Simulation summary

Task: estimate the DFT-r2SCAN result for CaLaAu4 [Imm2].
Answer: unit cell volume 278.3 Å³, number of atoms in the cell 12 and volume per atom 23.19 Å³

Task: estimate the DFT-r2SCAN result for Y2Sc3Pt2 [C2/m].
Answer: unit cell volume 329.3 Å³ and number of formula units Z 2

Task: estimate the SevenNet-l3i5 (machine-learned potential) result for double perovskite Cs2NaYI6 [Fm-3m].
Answer: unit cell volume 1910 Å³ and number of atoms in the cell 40

Q: What does r²SCAN+rVV10 give for HgBeCl3 [P-1]?
A: The unit cell volume is 233.9 Å³ and the number of formula units Z is 2.

Task: estimate the DFT-HSE06 result for CrWCu2Al2 [P4mm].
Answer: unit cell volume (Z = 1) 79.97 Å³ and volume per atom 13.33 Å³

Task: estimate the DFT-r2SCAN result for Ba2Ag2Au3 [Cmcm].
Answer: unit cell volume 745.4 Å³ and number of atoms in the cell 28

Task: estimate the DFT-r2SCAN result for SrYSnSb3 [P-3m1].
Answer: unit cell volume (24 atoms) 777.1 Å³

Task: estimate the OFR2 result for Cs2NaZnF6 [Fm-3m].
Answer: unit cell volume (Z = 4) 643.3 Å³